Calculated properties

At the DFT (r2SCAN) level, Au6Ba2SiZn (space group Fm-3m) shows an energy above hull of 106 meV/atom, a cohesive energy of 3.58 eV/atom, a states at Fermi level of 0.26 per eV per atom, an unenhanced Sommerfeld coefficient of 6.2 mJ/(mol K²), a density of 10.53 g/cm³ and a formation energy with spin-orbit coupling of -0.486 eV/atom.
At the DFT (r2SCAN) level, NiSn3Sr (space group I4mm) shows an isochoric heat capacity (50 K) of 57.5 J/(mol K), an isochoric heat capacity (100 K) of 97.0 J/(mol K), an isochoric heat capacity (200 K) of 116.5 J/(mol K), an isochoric heat capacity (298 K) of 121.0 J/(mol K), an isochoric heat capacity (600 K) of 123.5 J/(mol K) and an isochoric heat capacity (1000 K) of 124.5 J/(mol K).
At the DFT (r2SCAN) level, BaSr4Zn (space group P4/mmm) shows an energy above hull of 23 meV/atom, a cohesive energy of 1.83 eV/atom, a states at Fermi level of 0.67 per eV per atom, an unenhanced Sommerfeld coefficient of 9.48 mJ/(mol K²) and a density of 3.18 g/cm³.
At the DFT (r2SCAN) level, Ru2Y13 (space group P-1) shows an energy above hull of 52 meV/atom, a cohesive energy of 4.51 eV/atom, a states at Fermi level of 0.90 per eV per atom, an unenhanced Sommerfeld coefficient of 31.6 mJ/(mol K²) and a density of 4.82 g/cm³.
According to DFT (r2SCAN), AlB4Nb5Ru10 (space group P4/m) has an energy above hull of 0.0 meV/atom, a cohesive energy of 6.75 eV/atom, a states at Fermi level of 0.29 per eV per atom, an unenhanced Sommerfeld coefficient of 13.6 mJ/(mol K²) and a density of 9.86 g/cm³.
At the PET-MAD, harmonic, on a structure that the potential relaxed and DFT didn't level, BiSb2Se5 (space group Pnnm) shows a ratio of the lowest phonon gap's upper edge to its lower (1 if there is no gap) by a learned potential of 1.09, a zero-point energy by a learned potential of 20.5 meV per atom and a vibrational entropy at 298 K by a learned potential of 358.4 J/(mol K).
At the DFT (r2SCAN) level, Ge12Pd4Sr (space group Im-3) shows an energy above hull of 108 meV/atom, a cohesive energy of 4.01 eV/atom, a states at Fermi level of 0.46 per eV per atom, an unenhanced Sommerfeld coefficient of 18.4 mJ/(mol K²) and a density of 7.03 g/cm³.
At the r2SCAN+rVV10 level, amorphous Zr55Si36Ta9 oxide (remark: a learned potential made the glass) shows a vibrational entropy at 300 K of 2.09 k_B per atom and a zero-point energy of 81.3 meV/atom.
At the DFT (r2SCAN) level, CuEuIn4 (space group Cmcm) shows an energy above hull of 0.0 meV/atom, a cohesive energy of 2.98 eV/atom, a states at Fermi level of 0.34 per eV per atom, an unenhanced Sommerfeld coefficient of 4.86 mJ/(mol K²) and a density of 7.96 g/cm³.
At the DFT (r2SCAN) level, B2Co5Nd2 (space group Cmcm) shows an energy above hull of 93 meV/atom, a states at Fermi level of 0.54 per eV per atom, an unenhanced Sommerfeld coefficient of 11.43 mJ/(mol K²), a density of 8.64 g/cm³ and a net moment without 4f moments of 1.58 μB per formula unit.
At the r2SCAN+rVV10 level, silicon disulfide (SiS2) (space group P2_1/c) shows a vibrational entropy (50 K) of 7.5 J/(mol K), a vibrational entropy (100 K) of 21.9 J/(mol K), a vibrational entropy (200 K) of 48.9 J/(mol K), a vibrational entropy (298 K) of 71.1 J/(mol K), a vibrational entropy (600 K) of 117.6 J/(mol K) and a vibrational entropy (1000 K) of 154.2 J/(mol K). Experimentally, SiS2 (Ibam) has a standard entropy of 80.3 J/(mol K) (298 K).
According to DFT (r2SCAN), Au4Pd4Pt (space group I4/mmm) has an energy above hull of 34 meV/atom, a cohesive energy of 4.04 eV/atom, a states at Fermi level of 0.54 per eV per atom, an unenhanced Sommerfeld coefficient of 11.43 mJ/(mol K²), a density of 16.18 g/cm³ and a formation energy with spin-orbit coupling of -0.075 eV/atom.
According to r2SCAN+rVV10, Rb4S3Se5 (space group C2/m) has an energy above hull of 117 meV/atom, a cohesive energy of 2.88 eV/atom, a states at Fermi level of 0.28 per eV per atom, an unenhanced Sommerfeld coefficient of 7.9 mJ/(mol K²) and a density of 3.44 g/cm³.
At the r2SCAN, harmonic, at constant volume level, CGe2RhTa3 (space group Fd-3m) shows a harmonic heat capacity at 298 K by r2SCAN of 154.0 J/(mol K).
According to DFT (r2SCAN), B2H8KRb (space group R-3m) has a vibrational entropy (50 K) of 23 J/(mol K), a vibrational entropy (100 K) of 64 J/(mol K), a vibrational entropy (200 K) of 134 J/(mol K), a vibrational entropy (298 K) of 187 J/(mol K), a vibrational entropy (600 K) of 306 J/(mol K) and a vibrational entropy (1000 K) of 418 J/(mol K).
At the r2SCAN, quasi-harmonic to first order, at constant pressure, with the electrons' part, if any level, B4NTi3 (space group R-3m) shows a heat capacity at constant pressure at 300 K by r2SCAN of 128.8 J/(mol K).